Simulation summary

r²SCAN+rVV10 gives the (001) face of Zn₂Sn₂As₃P (C2, no. 5) (outermost layer half a plane of As, subsurface Zn) a computed E_g,surf of 0.58 eV.
r²SCAN gives the (110) face of Al₂WO₆ (P4₂/mnm, no. 136) (outermost layer O (out of 3 O), subsurface 2 O (out of 3 O) and Al₄W₂O₆) a computed E_g,surf of 1.78 eV.
r²SCAN predicts that the (110) face of AgPdRhO₄ (Imma, no. 74) (outermost layer half a plane of Ag, subsurface 2 O) has a computed E_g,surf of 0.00 eV.